Calculated properties

tetragonal KCuNiO3 in #91 by r2SCAN => D_calc 4.23 g/cc, energy relative to competing phases 43 meV/atom, cohesive energy Ec 4.11 eV per atom
layered LiRhO2 in R-3m by DD-r2SCANH with spin-orbit coupling => calculated VBM–CBM gap 3.49 eV